formula & symmetry & method & result \\
\hline
CdPtF$_{6}$ & R$\bar{3}$ & r2SCAN & isochoric heat capacity (50 K) 43.2 J/(mol K); isochoric heat capacity (100 K) 88.0 J/(mol K); isochoric heat capacity (200 K) 140.0 J/(mol K); isochoric heat capacity (298 K) 164.8 J/(mol K); isochoric heat capacity (600 K) 188.8 J/(mol K); isochoric heat capacity (1000 K) 196.0 J/(mol K) \\
VW7 & R-3m & r2SCAN & energy above hull 0.0 meV/atom; cohesive energy 7.61 eV/atom; states at Fermi level 0.38 per eV per atom; unenhanced Sommerfeld coefficient 7.20 mJ/(mol K²); density 17.83 g/cm³; formation energy with spin-orbit coupling -0.049 eV/atom \\